DFT results

W2C(101) (Pbcn) on YGa2(11-20) (P6/mmm) | r²SCAN+rVV10 | work of separation W_sep: 3.75 J/m2 | closest atomic contact across the interface: 2.49 angstrom | contact potential difference Φ(film) − Φ(substrate): -0.22 eV
LaCd(100) (Pm-3m) on NbBO4(110) (I4_1/amd) | r²SCAN+rVV10 (remark: this method failed a lab check: work of separation) | work of separation W_sep: 2.30 J/m2
CuAlO2(10-10) (P6_3/mmc) on MgO(100) (Fm-3m) | r²SCAN+rVV10 | work of separation W_sep: 1.14 J/m2 | closest atomic contact across the interface: 1.94 angstrom | interface dipole (ID): 1.80 eV
BeO(0001)A (P6_3mc) on LaGaO3(110) (Pnma) | r²SCAN+rVV10 | work of separation W_sep: 2.60 J/m2 | closest atomic contact across the interface: 1.51 angstrom | interface dipole (ID): -0.85 eV
BN(110) (F-43m) on SrN2O6(110) (Pa-3) | r²SCAN+rVV10 | work of separation W_sep: 0.675 J/m2 | closest atomic contact across the interface: 1.50 angstrom | interface dipole (ID): 1.51 eV
Ta2B(001) (I4/mcm) on YPd3(100) (Pm-3m) | r²SCAN+rVV10 | work of separation W_sep: 5.03 J/m2 | closest atomic contact across the interface: 2.60 angstrom | contact potential difference Φ(film) − Φ(substrate): 0.192 eV
Pnma PtSi(011) on P42/mnm SnO2(101) | r²SCAN+rVV10 (remark: this method failed a lab check: work of separation) | work of separation W_sep: 2.09 J/m2
IrO2(110) (P4_2/mnm) on LaSn3(110) (Pm-3m) | r²SCAN+rVV10 | work of separation W_sep: 2.89 J/m2 | closest atomic contact across the interface: 2.16 angstrom | contact potential difference Φ(film) − Φ(substrate): 2.69 eV
Pm-3m NiAl(110) on I-4 Ti3Ge(110) | r²SCAN+rVV10 | work of separation W_sep: 2.98 J/m2 | closest atomic contact across the interface: 2.43 angstrom | contact potential difference Φ(film) − Φ(substrate): 1.22 eV
ZrRh3(110) (Pm-3m) on Cu2SnS3(010) (Cc) | r²SCAN+rVV10 (remark: this method failed a lab check: work of separation) | work of separation W_sep: 3.03 J/m2
TbHg(100) (Pm-3m) on Hf5Si3(10-10) (P6_3/mcm) | r²SCAN+rVV10 | work of separation W_sep: 2.82 J/m2 | closest atomic contact across the interface: 2.88 angstrom | contact potential difference Φ(film) − Φ(substrate): -0.50 eV
La(0001) (P6_3/mmc) on CaB2O4(001) (Pbcn) | r²SCAN+rVV10 (remark: this method failed a lab check: work of separation) | work of separation W_sep: 0.60 J/m2
Pnma SrCaGe(001) on F-43m InP(111)B | r²SCAN+rVV10 | work of separation W_sep: 1.62 J/m2 | closest atomic contact across the interface: 2.38 angstrom | interface dipole (ID): -2.78 eV
CaGeN2(001) (I-42d) on SrTiO3(100) (Pm-3m) | r²SCAN+rVV10 | work of separation W_sep: 2.30 J/m2 | closest atomic contact across the interface: 1.79 angstrom | interface dipole (ID): 0.0872 eV
CsBr(110) (Pm-3m) on MoSe2(0001) (P6_3/mmc) | r²SCAN+rVV10 | work of separation W_sep: 0.253 J/m2 | closest atomic contact across the interface: 3.65 angstrom | interface dipole (ID): -0.225 eV
TiIr3(100) (Pm-3m) on VNi3(001) (I4/mmm) | r²SCAN+rVV10 | work of separation W_sep: 5.90 J/m2 | closest atomic contact across the interface: 2.34 angstrom | contact potential difference Φ(film) − Φ(substrate): 0.34 eV